| Crystal | Space group | System | Theory | Binding energy of the lowest direct exciton [eV] | Energy of the lowest bright exciton [eV] |
|---|---|---|---|---|---|
| COSe | R3m | 1 GPa | HSE06+BSE | 2.880 | 4.292 |